Formula  Symmetry  Method  Result
BaY4Ge3Si2O17  P21/m  first-order quasi-harmonic phonons in HSE06 (with r²SCAN's k-mesh correction)  mean linear thermal expansion at 300 K by HSE06 3.5 10⁻⁶/K; mean linear thermal expansion from 300 to 1000 K by HSE06 4.7 10⁻⁶/K; mean Grüneisen parameter at 300 K by HSE06 0.53; thermal pressure coefficient at 300 K by HSE06 1.13 MPa/K; Reuss bulk modulus at 300 K by HSE06 105.7 GPa; heat capacity at constant pressure at 300 K by HSE06 491 J/(mol K)
Sc6VO12  R-3  DFT (r2SCAN)  energy above hull 100 meV/atom; cohesive energy 6.74 eV/atom; states at Fermi level 0.43 per eV per atom; unenhanced Sommerfeld coefficient 19.4 mJ/(mol K²); density 4.06 g/cm³